Calculated properties

ZnS in P63mc, +2% biaxial strain in the (0001) plane by r²SCAN → strain normal to the (0001) plane -1.153 %
ordered Hf0.25Zr0.75S0.25Te1.75 in No. 156, under biaxial strain of -1.6% in the (0001) plane by r2SCAN+D3(BJ) → strain normal to the (0001) plane 0.842 %
ZrTi2Se2Te4 in No. 156, under biaxial strain of +0.8% in the (0001) plane by r2SCAN+rVV10 → strain normal to the (0001) plane -0.513 %
SnGe in P-3m1, -0.8% biaxial strain in the (0001) plane by r²SCAN → strain normal to the (0001) plane 0.363 %
GaTa2C MAX phase in No. 194, under biaxial strain of -1.2% in the (0001) plane by r²SCAN → strain normal to the (0001) plane 1.183 %
SnGa5Ba5 in No. 187, under biaxial strain of +3.6% in the (0001) plane by r²SCAN → strain normal to the (0001) plane -3.454 %
ordered Mg0.5Cd0.5S0.5Se0.5 in No. 156, under biaxial strain of +3% in the (0001) plane by r²SCAN → strain normal to the (0001) plane -2.865 %
GeSb4S7 in No. 164, under biaxial strain of +0.75% in the (0001) plane by r2SCAN+rVV10 → strain normal to the (0001) plane -0.682 %
TaZrSTe3 in No. 156, under biaxial strain of -1.5% in the (0001) plane by r2SCAN+D3(BJ) → strain normal to the (0001) plane 1.032 %
ZnNa4As2 in No. 166, under biaxial strain of -0.8% in the (0001) plane by HSE06 → strain normal to the (0001) plane 0.241 %